Calculated properties

## 3C-SiC in F-43m
LDA results
cell volume V (8 atoms): 80.94 Å³
volume per atom: 10.12 Å³

## FeNi in R-3m
PBEsol results
cell volume V (hexagonal axes): 64.51 Å³
number of formula units Z: 3
volume per atom: 10.75 Å³

## beta-LiPb in Pm-3m
r2SCAN results
cell volume V (2 atoms): 44.29 Å³
volume per atom: 22.14 Å³

## ZnSiP₂ in R3m
PBE results
cell volume V (hexagonal axes): 239.2 Å³
number of formula units Z: 3
volume per atom: 19.93 Å³

## CsYBeSe₃ in Cmcm
r2SCAN+rVV10 results
cell volume V (Z = 4): 686.2 Å³

## ordered Hf₀.₅Zr₀.₅O₂ in P-4m2
BLYP results
cell volume V (6 atoms): 71.59 Å³

## Ca₃V₆Cu₂Al in C2/m
PBE results
cell volume V: 441.8 Å³
number of formula units Z: 2
volume per atom: 18.41 Å³

## Sn₃Si₆C in Imm2
HSE03 results
cell volume V (Z = 2): 434.1 Å³
volume per atom: 21.71 Å³